| compound | symmetry | method | volume of the conventional unit cell (hexagonal axes) [Å³] | number of atoms in the cell |
|---|---|---|---|---|
| rhombohedral Sb | R-3m | PET-OMat-S (machine-learned potential) | 192.2 | 6 |